crystal	functional	remark	Seebeck coefficient S at room temperature [μV K⁻¹]
amorphous Mo₀.₅Si₀.₅	DFT-r2SCAN	a learned potential made the glass; not converged	4.0